DFT results

At the r2SCAN level, Ag₁₂Ca₂Ga₅ (space group R3̄m) shows a Ca 3d PDOS at E_F (states/eV/Ca atom) of 0.35, an Ag 4d PDOS at E_F (states/eV/Ag atom) of 0.038, a Ga 4s PDOS at E_F (states/eV/Ga atom) of 0.063 and a Ga 4p PDOS at E_F (states/eV/Ga atom) of 0.30. At the r2SCAN level, Cu₂Se₃ (space group Fdd2) shows a Cu 3d PDOS at E_F (states/eV/Cu atom) of 0.22 and a Se 4p PDOS at E_F (states/eV/Se atom) of 0.38.